MgPd2As (Pnma) by r2SCAN => nearest neighbours (Pd–As) 2.46 Å, nearest neighbours (Mg–Pd) 2.84 Å
Y2CoAl4Ge2 (I4/mmm) by r2SCAN => nearest neighbours (Co–Al) 2.42 Å, nearest neighbours (Al–Ge) 2.80 Å, nearest neighbours (Y–Ge) 2.94 Å
SrRu₂Zn₂C (P4/mmm, tetragonal) by r2SCAN => nearest neighbours (Ru–C) 2.05 Å, nearest neighbours (Ru–Zn) 2.58 Å, nearest neighbours (Sr–C) 2.86 Å
AcCoSeO₆ (P312, trigonal) by r2SCAN+U => nearest neighbours (Se–O) 1.81 Å, nearest neighbours (Co–O) 1.90 Å, nearest neighbours (Ac–O) 2.51 Å
La₄GaSnO (Cmcm, orthorhombic) by r2SCAN => nearest neighbours (La–O) 2.45 Å, nearest neighbours (La–Ga) 3.06 Å, nearest neighbours (La–Sn) 3.30 Å
Y2ScZrBi4 (P2/m) by r2SCAN+rVV10 => nearest neighbours (Sc–Bi) 3.00 Å, nearest neighbours (Zr–Bi) 3.01 Å, nearest neighbours (Y–Bi) 3.11 Å
Rb₂HgCdCl₆ (I4/m, tetragonal) by r2SCAN+rVV10 => nearest neighbours (Cd–Cl) 2.61 Å, nearest neighbours (Hg–Cl) 2.61 Å, nearest neighbours (Rb–Cl) 3.31 Å
Zr₃RhAl₃ (Cmcm, orthorhombic) by r2SCAN => nearest neighbours (Rh–Al) 2.44 Å, nearest neighbours (Al–Al) 2.57 Å, nearest neighbours (Zr–Al) 2.86 Å
Nb₂Fe₅GeB₂ (P4/mbm, tetragonal) by r2SCAN => nearest neighbours (Fe–B) 2.09 Å, nearest neighbours (Fe–Ge) 2.47 Å, nearest neighbours (Nb–B) 2.48 Å
Sr₂Cu₂SbAs (P6̄m2, hexagonal) by r2SCAN => nearest neighbours (Cu–As) 2.53 Å, nearest neighbours (Cu–Sb) 2.53 Å, nearest neighbours (Sr–Cu) 3.29 Å
RbTl₂MoCl₈ (P2/m, monoclinic) by r2SCAN+U+rVV10 => nearest neighbours (Mo–Cl) 2.42 Å, nearest neighbours (Tl–Cl) 2.82 Å, nearest neighbours (Rb–Cl) 3.24 Å
HfZrP₂S₂ (Imm2, orthorhombic) by r2SCAN => nearest neighbours (P–P) 2.23 Å, nearest neighbours (Hf–S) 2.58 Å, nearest neighbours (Zr–S) 2.61 Å
Cs₂Ag₃Br₅ (C2/m, monoclinic) by r2SCAN+rVV10 => nearest neighbours (Ag–Br) 2.68 Å, nearest neighbours (Cs–Br) 3.53 Å
Sr₂Rh₃Zn (R3̄m, rhombohedral) by r2SCAN => nearest neighbours (Rh–Zn) 2.66 Å, nearest neighbours (Sr–Rh) 3.10 Å
YTiGa (P4/nmm) by r2SCAN => nearest neighbours (Ti–Ga) 2.76 Å, nearest neighbours (Y–Ga) 3.04 Å
Rb₂NaCaBr₅ (Cmc2₁, orthorhombic) by r2SCAN+rVV10 => nearest neighbours (Na–Br) 2.72 Å, nearest neighbours (Ca–Br) 2.86 Å, nearest neighbours (Rb–Br) 3.30 Å
RbSrBr₃ (R3̄, rhombohedral) by r2SCAN+rVV10 => nearest neighbours (Sr–Br) 3.03 Å, nearest neighbours (Rb–Br) 3.35 Å
NaC₆O₂Br₄ (P2₁/c, monoclinic) by r2SCAN+rVV10 => nearest neighbours (C–O) 1.26 Å, nearest neighbours (C–C) 1.37 Å, nearest neighbours (C–Br) 1.88 Å, nearest neighbours (Na–O) 2.33 Å
Pt2Bi2Te (P21/m) by r2SCAN+rVV10 => nearest neighbours (Pt–Te) 2.65 Å, nearest neighbours (Pt–Bi) 2.76 Å
Mn2TaTe6 (C2/m) by r2SCAN+rVV10 => nearest neighbours (Mn–Te) 2.73 Å, nearest neighbours (Ta–Te) 2.76 Å
LiCa2Pt4Ge3 (P-4m2) by r2SCAN => nearest neighbours (Pt–Ge) 2.43 Å, nearest neighbours (Li–Pt) 2.53 Å, nearest neighbours (Ca–Pt) 3.16 Å